Calculated properties

At the r2SCAN level, hexagonal diamond Si shows an a of 3.829 Å, a lattice parameter c of 6.336 Å, a density ρ of 2.318 g/cc, a mean nearest-neighbour distance of 2.351 Å, a minimum first-shell coordination distance d_min of Si of 2.351 Å and a longest Si bond length in the first coordination shell of 2.369 Å. In the lab, it shows a = 3.8, c = 6.28 Å (δ, hP4, metastable, decompressed from β-Si). In the lab, Si (diamond cubic, Fd-3m) shows a density of 2329 kg/m³ (298 K).